Calculated properties

At the GGA-PBEsol level, AlGaO3 (space group #161) shows a unit cell volume (hexagonal axes) of 273.4 Å³ and a number of atoms in the cell of 30.
According to optB88-vdW, TiWVC3 (space group #156) has a unit cell volume (6 atoms) of 59.49 Å³.
According to GGA-PBEsol, Ti4AlC2S (space group #187) has a unit cell volume of 103.1 Å³ and a number of atoms in the cell of 8.
At the GGA-PBEsol level, Sc5Al2N7 (space group #12) shows a unit cell volume (Z = 2) of 291.3 Å³.